First-principles data

Crystal, Symmetry, Theory, Remark, Result
SrPbZr2S6, "Pmm2, no. 25", PET-MAD-S 1.6 (machine-learned potential), -, conventional cell volume 258.1 Å³; number of atoms in the cell 10
hexagonal close-packed argon, -, rVV10, doubtful: two programs disagree under rVV10, conventional cell volume 69.25 Å³; number of atoms in the cell 2; volume per atom 34.63 Å³
Eu2Co4AsP3, Amm2, PET-OMat-S (machine-learned potential), doubtful: it relaxed to a cell whose proportions differ from the given one's by over 8%, conventional cell volume 316.6 Å³; number of atoms in the cell 20
Cu5Si2, Cmcm, r2SCAN+rVV10, -, conventional cell volume (Z = 4) 345.5 Å³
In3S4, "C2/m, no. 12", rVV10, -, conventional cell volume (14 atoms) 338.4 Å³; volume per atom 24.17 Å³
TiSnO4, "P2_1/c, no. 14", PBE, -, conventional cell volume (Z = 2) 127.5 Å³
In6P3Sb2As, "C2/m, no. 12", PET-OMat-S (machine-learned potential), -, conventional cell volume 580.9 Å³; number of atoms in the cell 24
PbGe3, "P3m1, no. 156", PET-OMAD-S (machine-learned potential), -, conventional cell volume (Z = 1) 108.7 Å³; volume per atom 27.18 Å³
MnNi7, P4/mmm, r2SCAN, -, conventional cell volume (8 atoms) 86.88 Å³; volume per atom 10.86 Å³
BaSrAlNbO6, F-43m, OFR2, -, conventional cell volume (40 atoms) 485.7 Å³
Rh3Zn2Ge2, "R-3m, no. 166", r2SCAN, -, conventional cell volume (hexagonal axes) 309.5 Å³; number of atoms in the cell 21
technetium trioxide, "Pm-3m, no. 221", LDA, -, conventional cell volume 50.83 Å³; number of formula units Z 1
Ni3ZnAs2, "P6/mmm, no. 191", r2SCAN, -, conventional cell volume 84.66 Å³; number of atoms in the cell 6
SrCu2Ge2, "I4/mmm, no. 139", MACE-MPA-0 (machine-learned potential), -, conventional cell volume 191.1 Å³; number of atoms in the cell 10
GeGa4Te7, "P-3m1, no. 164", LDA, -, conventional cell volume 308.2 Å³; number of atoms in the cell 12
Ti2Ni4InGa, P4/mmm, MS1, -, conventional cell volume 106.9 Å³; number of formula units Z 1
Cs2NaP, "P6_3/mmc, no. 194", LAK, -, conventional cell volume (Z = 2) 315.0 Å³
thallium calcium chloride, "Pnma, no. 62", r2SCAN+rVV10, -, conventional cell volume (20 atoms) 569.0 Å³
GeSi3, "P3m1, no. 156", PBEsol, -, conventional cell volume 82.38 Å³; number of formula units Z 1; volume per atom 20.59 Å³
Y6Al2N, "Fm-3m, no. 225", PBEsol, -, conventional cell volume (36 atoms) 854.9 Å³
ordered Al0.5Ga0.5P, "P-4m2, no. 115", PBE, -, conventional cell volume 83.54 Å³; number of atoms in the cell 4
PAt3O4, "Pbcn, no. 60", r2SCAN+rVV10, -, conventional cell volume 767.0 Å³; number of atoms in the cell 32; volume per atom 23.97 Å³
MgGeBi2, P4/mmm, PBEsol, -, conventional cell volume (Z = 1) 101.0 Å³
CaGeH6, "R-3, no. 148", rMS-RPBEl, -, "conventional cell volume (hexagonal axes, Z = 3) 273.0 Å³"
Mg5RhZn, P4/mmm, r2SCAN+SOC, -, conventional cell volume (Z = 1) 136.6 Å³
Cd2Zn2SeS3, "Fmm2, no. 42", Stillinger-Weber (force field), -, conventional cell volume 736.2 Å³; number of formula units Z 4
SnGe3Se3Te, Pm, rev-vdW-DF2, -, conventional cell volume 206.1 Å³; number of formula units Z 1
K2LiInBr6, P21/c, r2SCAN+rVV10, -, conventional cell volume 581.2 Å³; number of formula units Z 2
Sc2ZnIn, "P4/mmm, no. 123", PET-OMAD-S (machine-learned potential), -, conventional cell volume 79.04 Å³; number of atoms in the cell 4; volume per atom 19.76 Å³
Zn2Sn2PAs3, P1, PBEsol, -, conventional cell volume 194.8 Å³; number of atoms in the cell 8; volume per atom 24.35 Å³
Ti4Ru, "I4/m, no. 87", optPBE-vdW, -, conventional cell volume 161.3 Å³; number of formula units Z 2
sodium nitrite, "Imm2, no. 44", PBEsol, -, conventional cell volume 106.2 Å³; number of atoms in the cell 8; volume per atom 13.27 Å³